{"formula": "calcium titanium oxide", "sg": "R3m, rhombohedral", "xc": "GGA-PBE", "unit cell volume (hexagonal axes, Z = 3) [Å³]": 179.4}